DFT results

TaAgAl [I4mm] | r2SCAN+D3(BJ) | volume of the conventional unit cell (Z = 2) 97.92 Å³
Si2GeSn [P3m1] | DFT (LDA) | volume of the conventional unit cell (8 atoms) 185.3 Å³